First-principles data

compound	symmetry	functional	unit cell volume [Å³]	number of formula units Z	volume per atom [Å³]
Ba2CuWO6	#225	PET-OMat-S (machine-learned potential)	554.6	4	13.87